rhombohedral Sb2Se2Te in R3m by optPBE-vdW -> unit cell volume (hexagonal axes) 456.5 Å³, number of atoms in the cell 15
orthorhombic MnCu2 in Cmcm by r²SCAN -> unit cell volume (12 atoms) 150.8 Å³
fcc nickel by LDA -> unit cell volume 39.91 Å³, number of atoms in the cell 4, volume per atom 9.977 Å³
orthorhombic Sc3NbN4 in Cmmm by r²SCAN -> unit cell volume 177.0 Å³, number of atoms in the cell 16